r²SCAN gives Cu$_{2}$ZnO$_{4}$ (I4$_{1}$/a, tetragonal) an electron DOS effective mass of 6.3 mₑ, a N$_{c}$ at 300 K of 4e+20 per cm³, an energy separation to the next conduction band of 0.13 eV, a m$_{h}$ of 2.8 mₑ, a hole density-of-states effective mass of 3.8 mₑ and an effective density of states in the valence band at 300 K of 1.8e+20 per cm³. r2SCAN+rVV10 gives Rb$_{2}$PoCl$_{6}$ (Fm$\bar{3}$m, cubic) an electron DOS effective mass of 1.6 mₑ, a N$_{c}$ at 300 K of 4.9e+19 per cm³, an energy separation to the next conduction band of 0.82 eV, a m$_{h}$ of 2.2 mₑ, a hole density-of-states effective mass of 9.1 mₑ and an effective density of states in the valence band at 300 K of 6.9e+20 per cm³. r²SCAN predicts that Sr$_{4}$HgSn$_{2}$ (R$\bar{3}$m, rhombohedral) has an electron DOS effective mass of 1.6 mₑ, a N$_{c}$ at 300 K of 4.9e+19 per cm³, an energy separation to the next conduction band of 0.74 eV, a m$_{h}$ of 0.29 mₑ, a hole density-of-states effective mass of 0.33 mₑ and an effective density of states in the valence band at 300 K of 4.8e+18 per cm³. r²SCAN predicts that Rb4YPu3O12 (I4/mmm) has an electron DOS effective mass of 17 mₑ, a N$_{c}$ at 300 K of 1.8e+21 per cm³, a CB1–CB2 separation within the CBM spin channel of 0.00 eV, an energy offset to the CBM of the other spin channel of 0.04 eV, a m$_{h}$ of 3.6 mₑ and a hole density-of-states effective mass of 3.8 mₑ. r²SCAN predicts that KRu(SO$_{4}$)$_{2}$ (C2/m, monoclinic) has an electron DOS effective mass of 21 mₑ, a N$_{c}$ at 300 K of 2.5e+21 per cm³, a CB1–CB2 separation within the CBM spin channel of 1.22 eV, a m$_{h}$ of 9.3 mₑ, a hole density-of-states effective mass of 9.1 mₑ and an effective density of states in the valence band at 300 K of 6.8e+20 per cm³. r2SCAN+U gives Sr$_{2}$LaUO$_{6}$ (P2$_{1}$/c, monoclinic) an electron DOS effective mass of 2.5 mₑ, a N$_{c}$ at 300 K of 9.8e+19 per cm³, a CB1–CB2 separation within the CBM spin channel of 0.00 eV, an energy offset to the CBM of the other spin channel of 0.18 eV, a hole density-of-states effective mass of 28 mₑ and an effective density of states in the valence band at 300 K of 3.6e+21 per cm³. r²SCAN gives InAl2F9 (P321) an electron DOS effective mass of 0.73 mₑ, a N$_{c}$ at 300 K of 1.6e+19 per cm³, an energy separation to the next conduction band of 4.26 eV, a m$_{h}$ of 6.2 mₑ, a hole density-of-states effective mass of 9.3 mₑ and an effective density of states in the valence band at 300 K of 7.1e+20 per cm³. r2SCAN+rVV10 gives C$_{15}$H$_{11}$NO$_{2}$S$_{6}$ (P$\bar{1}$, triclinic) an electron DOS effective mass of 9.1 mₑ, a N$_{c}$ at 300 K of 6.9e+20 per cm³, an energy separation to the next conduction band of 0.00 eV, a m$_{h}$ of 6.3 mₑ, a hole density-of-states effective mass of 6.2 mₑ and an effective density of states in the valence band at 300 K of 3.8e+20 per cm³. r²SCAN gives BaYCuS3 (Cmcm) an electron DOS effective mass of 0.66 mₑ, a N$_{c}$ at 300 K of 1.4e+19 per cm³, an energy separation to the next conduction band of 0.51 eV, a m$_{h}$ of 1.0 mₑ, a hole density-of-states effective mass of 1.1 mₑ and an effective density of states in the valence band at 300 K of 3e+19 per cm³. r²SCAN predicts that LiBF$_{4}$·H$_{2}$O (Pnna, orthorhombic) has an electron DOS effective mass of 0.66 mₑ, a N$_{c}$ at 300 K of 1.3e+19 per cm³, an energy separation to the next conduction band of 0.57 eV, a m$_{h}$ of 23 mₑ, a hole density-of-states effective mass of 16 mₑ and an effective density of states in the valence band at 300 K of 1.7e+21 per cm³. r²SCAN predicts that NaHg$_{2}$O$_{2}$Cl (P6$_{2}$22, hexagonal) has an electron DOS effective mass of 0.64 mₑ, a N$_{c}$ at 300 K of 1.3e+19 per cm³, an energy separation to the next conduction band of 0.59 eV, a m$_{h}$ of 3.3 mₑ, a hole density-of-states effective mass of 4.3 mₑ and an effective density of states in the valence band at 300 K of 2.2e+20 per cm³. r²SCAN predicts that Y$_{2}$MgPtO$_{6}$ (R3, rhombohedral) has an electron DOS effective mass of 5.3 mₑ, a N$_{c}$ at 300 K of 3.1e+20 per cm³, an energy separation to the next conduction band of 0.33 eV, a m$_{h}$ of 2.5 mₑ, a hole density-of-states effective mass of 5.2 mₑ and an effective density of states in the valence band at 300 K of 3e+20 per cm³. r2SCAN+U predicts that Ca$_{2}$MnAl$_{2}$Si$_{3}$O$_{13}$ (P2$_{1}$/m, monoclinic) has an electron DOS effective mass of 11 mₑ, a N$_{c}$ at 300 K of 9.1e+20 per cm³, a CB1–CB2 separation within the CBM spin channel of 0.02 eV, an energy offset to the CBM of the other spin channel of 0.53 eV, a m$_{h}$ of 19 mₑ and a hole density-of-states effective mass of 17 mₑ. r²SCAN gives InNbO$_{4}$ (C2/m, monoclinic) an electron DOS effective mass of 6.4 mₑ, a N$_{c}$ at 300 K of 4.1e+20 per cm³, an energy separation to the next conduction band of 0.26 eV, a m$_{h}$ of 3.0 mₑ, a hole density-of-states effective mass of 5.9 mₑ and an effective density of states in the valence band at 300 K of 3.6e+20 per cm³. r2SCAN+rVV10 predicts that K3Sm2ErTe6 (C2/m) has an electron DOS effective mass of 1.3 mₑ, a N$_{c}$ at 300 K of 3.9e+19 per cm³, an energy separation to the next conduction band of 0.22 eV, a m$_{h}$ of 0.52 mₑ, a hole density-of-states effective mass of 0.99 mₑ and an effective density of states in the valence band at 300 K of 2.5e+19 per cm³. r2SCAN+rVV10 predicts that Mg2 Se6 Tl3 U1 (C2/m, #12) has an electron DOS effective mass of 6.1 mₑ, a N$_{c}$ at 300 K of 3.8e+20 per cm³, a CB1–CB2 separation within the CBM spin channel of 0.02 eV, a m$_{h}$ of 0.95 mₑ, a hole density-of-states effective mass of 1.5 mₑ and an effective density of states in the valence band at 300 K of 4.4e+19 per cm³.